PET-OMAD-S (machine-learned potential) gives cubic Sn4In4SbAs3 in P-43m, cubic a lowest zone-center optical phonon frequency (negative if imaginary) of -66.64 cm^-1.
DFT (PBEsol) gives tetragonal In2VTi3 in P4/mmm, tetragonal (at p = 10 GPa) a lowest zone-center optical phonon frequency (negative if imaginary) of 101.0 cm^-1.
DFT (r2SCAN) predicts that cubic MgBa3O in Pm-3m, cubic (biaxial ε_∥ = -1%, (001) plane) has a lowest zone-center optical phonon frequency (negative if imaginary) of 22.30 cm^-1.
PET-OMat-S (machine-learned potential) predicts that trigonal Fe7Mn2 in P-31m, trigonal (remark: not the ground state) has a lowest zone-center optical phonon frequency (negative if imaginary) of 115.3 cm^-1.
SevenNet-l3i5 (machine-learned potential) predicts that tetragonal BiCu2AgSe4 in I-42m, tetragonal has a lowest zone-center optical phonon frequency (negative if imaginary) of 33.90 cm^-1.
MACE-MPA-0 (machine-learned potential) gives monoclinic KSbS in P2_1/m, monoclinic a lowest zone-center optical phonon frequency (negative if imaginary) of 13.54 cm^-1.
DFT (PBEsol) gives rhombohedral SmKSe2 in R-3m, rhombohedral (at p = 0.5 GPa) a lowest zone-center optical phonon frequency (negative if imaginary) of 99.07 cm^-1.
DFT (PBEsol) predicts that orthorhombic AlGaYLa in Amm2, orthorhombic has a lowest zone-center optical phonon frequency (negative if imaginary) of 97.34 cm^-1, a λ_ep of 0.421 and an electronic mean free path at T = 300 K of 3.216 nm.
r²SCAN+D3(BJ)-ATM gives LiIrS2 in P-3m1 a lowest zone-center optical phonon frequency (negative if imaginary) of 175.5 cm^-1, a one-third of the trace of the high-frequency dielectric tensor of 10.20 and a long-wavelength index of refraction (isotropic average) of 3.194.
DFT (r2SCAN) gives MgZn3TeSe3 in Pm a lowest zone-center optical phonon frequency (negative if imaginary) of 53.10 cm^-1.
hybrid DFT (HSE06) predicts that tetragonal AgTi in P4/mmm, tetragonal has a lowest zone-center optical phonon frequency (negative if imaginary) of 163.5 cm^-1.
SevenNet-0 (machine-learned potential) predicts that hexagonal GaZnHf4N2 in P-6m2, hexagonal has a lowest zone-center optical phonon frequency (negative if imaginary) of 38.91 cm^-1.
PBE0-1/3 gives Cd3ZnTe4 in Amm2 a lowest zone-center optical phonon frequency (negative if imaginary) of 32.65 cm^-1.
HSE06+D3 predicts that SiF4 in I-43m (at 4 GPa) has a lowest zone-center optical phonon frequency (negative if imaginary) of 179.6 cm^-1.
DFT (r2SCAN) predicts that MoP in P-6m2 (+1.5% shear strain between [0001] and [11-20]) has a lowest zone-center optical phonon frequency (negative if imaginary) of 389.6 cm^-1, a λ_ep of 0.281 and an electronic mean free path at T = 300 K of 10.58 nm.
hybrid DFT (HSE06) predicts that BaRu2Sb2 in I4/mmm has a lowest zone-center optical phonon frequency (negative if imaginary) of 88.70 cm^-1.
SevenNet-0 (machine-learned potential) gives Ba2RuInO6 in Fm-3m (+1% biaxial strain in the (111) plane) (remark: not the ground state) a lowest zone-center optical phonon frequency (negative if imaginary) of -56.97 cm^-1.
hybrid DFT (HSE06) gives tetragonal GaInCu2S4 in I-4, tetragonal ([110] axis strained by +1.5%, remaining dimensions unchanged) a lowest zone-center optical phonon frequency (negative if imaginary) of 73.20 cm^-1.
DFT (r2SCAN) gives Sc3S2 in R-3m a lowest zone-center optical phonon frequency (negative if imaginary) of 135.7 cm^-1.
MACE-MPA-0 (machine-learned potential) predicts that monoclinic TiTaGe2Si2 in C2/m, monoclinic has a lowest zone-center optical phonon frequency (negative if imaginary) of 104.3 cm^-1.
DFT (r2SCAN) gives stannite-type ZnCu2SiTe4 (uniaxial strain ∥ [110]: +1.5%) a lowest zone-center optical phonon frequency (negative if imaginary) of 57.07 cm^-1.
DFT (r2SCAN) predicts that monoclinic Al2Ga2AsSb3 in Cm, monoclinic has a lowest zone-center optical phonon frequency (negative if imaginary) of 51.21 cm^-1.
PET-OMat-S (machine-learned potential) predicts that trigonal BiSnIn2Pd in P3m1, trigonal (lattice fixed to that of CuIn2SnBi) has a lowest zone-center optical phonon frequency (negative if imaginary) of 62.58 cm^-1.
MACE-MPA-0 (machine-learned potential) predicts that tetragonal CoFeSrP2 in I-4m2, tetragonal has a lowest zone-center optical phonon frequency (negative if imaginary) of 116.8 cm^-1.